Compound; Space group; Theory; Total magnetic moment [μB per formula unit]
ScW2N5; R32; DFT (r2SCAN); 0.00